First-principles data

1. AgZn2InTe4 (I-42m): strained cells' stresses (r2SCAN+rVV10) longitudinal modulus, as AMSET was given it 73 GPa